Computed values

DFT-PBEsol gives Cd5S4Te (I-4) a volume of the unit cell (20 atoms) of 528.9 Å³. DFT (r2SCAN) gives Sr3Ga2O6 (#166) a cell volume (hexagonal axes) of 1606 Å³ and a number of formula units Z of 9. DFT-PBEsol predicts that CdZn2STe2 (Cm) has a volume of the conventional unit cell (12 atoms) of 318.2 Å³. r²SCAN0 gives Rb16MgHg7F32 (#47) a unit cell volume of 1103 Å³ and a number of formula units Z of 1. r²SCAN+rVV10 gives Al2HfTe5 (#62) a unit-cell volume of 1038 Å³ and a number of formula units Z of 4. DFT-PBE gives hexagonal sodium antimonide a unit cell volume (Z = 2) of 239.8 Å³. DFT-PBEsol predicts that FeMoSi2 (#4) has a unit-cell volume of 100.7 Å³ and a number of formula units Z of 2. DFT-PBEsol predicts that RbTaBr6 (#166) has a cell volume V (hexagonal axes, 24 atoms) of 810.3 Å³ and a volume per atom of 33.76 Å³. DFT (r2SCAN) predicts that trigonal magnesium arsenide has a unit-cell volume of 105.9 Å³ and a number of formula units Z of 1. r²SCAN+U gives AgCrO4 (#63) a unit cell volume of 339.6 Å³ and a number of atoms in the cell of 24. GFN1-xTB (tight binding) predicts that CSi7 (#146) has a cell volume (hexagonal axes) of 416.0 Å³ and a number of formula units Z of 3. HSE12s gives Au3GaBi2 (I4/mmm) a cell volume V of 287.4 Å³ and a number of atoms in the cell of 12.